Simulation summary

Calculations on Mg2PdPt in I4/mmm with r²SCAN yield an energy above hull of 0.0 meV/atom, a cohesive energy of 4.13 eV/atom, a states at Fermi level of 0.23 per eV per atom, an unenhanced Sommerfeld coefficient of 2.12 mJ/(mol K²), a density of 9.35 g/cm³ and a formation energy with spin-orbit coupling of -0.805 eV/atom.
With r²SCAN, we obtain for NaHg₆Tl in P4/mmm, No. 123 an energy above hull of 8 meV/atom, a cohesive energy of 0.86 eV/atom, a states at Fermi level of 0.30 per eV per atom, an unenhanced Sommerfeld coefficient of 5.60 mJ/(mol K²), a density of 11.39 g/cm³ and a formation energy with spin-orbit coupling of -0.104 eV/atom.